First-principles data

Q: What does r2SCAN+rVV10 give for the sodium lithium protactinium telluride Na3LiPa2Te6 (C2/m, No. 12)?
A: The energy above hull (E_hull) is 4 meV/atom, the cohesive energy Ec is 3.96 eV atom⁻¹ and the volumetric mass density is 5.73 g/cc.